DFT results

## TlNiFe$_{2}$Cl$_{8}$ [Cm]
r2SCAN+U+rVV10 results
formation energy per atom: -1.05 eV/atom

## La$_{2}$Ag$_{2}$SiSn [P3m1]
BEEF-vdW results
formation energy per atom: -0.55 eV/atom